Simulation summary

When Cs2AgF5 [P4/mmm] is calculated with LDA, the bulk modulus is 28 GPa.
We ran r2SCAN on Mg4Rh3Ag [I4/mmm] and found that its interband ε2 (3 eV) is 8.7 and its interband ε2 (5 eV) is 4.2.
We ran r2SCAN on TiMo2C2 [C2/c] and found that its interband ε2 (3 eV) is 18 and its interband ε2 (5 eV) is 11.
When an orthorhombic MoP2(010)/monoclinic As2Te3(100) stack is calculated with r²SCAN+rVV10 (remark: this method failed a lab check: work of separation), the work of separation is 0.33 J/m².
We ran r2SCAN on C on O's site next to Ta on Zr's site in monoclinic ZrO2 [P21/c] (remark: at or just beyond a band edge in HSE06) and found that its transition level above valence band (-1/-2) is 4.47 eV.
We ran r2SCAN on LaTa3O9 [Pnma] (temp. 300 K) and found that its median speed (heat carriers) is 2.4 km/s.
When In [Cmce] is calculated with r2SCAN, the net moment is 0.00 μB/atom.
We ran r2SCAN on BaIrSn3 [I4mm] and found that its elastic constant (C11) is 129 GPa, its elastic constant (C12) is 36.7 GPa, its elastic constant (C13) is 52.0 GPa, its elastic constant (C33) is 121 GPa, its elastic constant (C44) is 31.0 GPa and its elastic constant (C66) is 37.3 GPa.
When Y3InO6 [R-3] is calculated with r2SCAN, the electron Frohlich coupling is 1.67, the electron polaron binding is 124 meV, the electron polaron mass is 0.64 m_e and the mean longitudinal polar phonon is 73 meV.
We ran r²SCAN+rVV10 shifted to the HSE06 gap on Fr2InBr5 [I4mm] and found that its onset of direct absorption at 1 per μm is 3.84 eV, its theoretical onset above band gap is 0.16 eV, its onset of direct absorption at 10 per μm is 4.47 eV, its direct absorption at 589 nm is 0.00 per μm and its efficiency of an ideal solar cell 0.5 μm thick by direct absorption is 0.2 %.
When In0.6875Al0.3125P/In0.625Al0.375As0.1875P0.8125 on InP(001) is calculated with HSE06 with spin–orbit coupling, the electron barrier from the first layer into the second is -0.003 eV, the hole barrier from the first layer into the second is -0.044 eV, the theoretical first layer's gap is 1.835 eV and the theoretical second layer's gap is 1.788 eV.
We ran r²SCAN shifted to the HSE06 gap on Y4AlSbS9 [Aea2] and found that its refractive index at long wavelengths is 2.60, its electronic permittivity is 6.74, its refractive index at 589 nm is 2.77, its birefringence at long wavelengths is 0.118, its birefringence at 589 nm is 0.155 and its Abbe number is 12.